Computed values

Crystal  Symmetry  Method  Remark  Result
rhombohedral NiPd  #166  PBE  -  unit cell volume (hexagonal axes) 80.04 Å³; number of atoms in the cell 6
orthorhombic In4Mg2Sc  #65  r2SCAN  -  unit cell volume 341.5 Å³; number of formula units Z 2
trigonal WNbSSe3  #156  GFN1-xTB (tight binding)  doubtful: it relaxed to a cell whose proportions differ from the given one's by over 8%  unit cell volume 107.0 Å³; number of formula units Z 1
In2PAs  P-4m2  GFN1-xTB (tight binding)  -  unit cell volume (4 atoms) 109.0 Å³
monoclinic TlKMg2Cs2Te4  #8  AM05  -  unit cell volume (Z = 2) 832.6 Å³; volume per atom 41.63 Å³
orthorhombic AgCuBa2As2  #38  PET-MAD-S 1.6 (machine-learned potential)  -  unit cell volume (24 atoms) 739.3 Å³
rhombohedral MnK3Cs3Br8  #166  r2SCAN+U+rVV10  -  unit cell volume (hexagonal axes) 1843 Å³; number of formula units Z 3; volume per atom 40.95 Å³
tetragonal Au2Li  #139  r2SCAN  -  unit cell volume (Z = 2) 96.06 Å³; volume per atom 16.01 Å³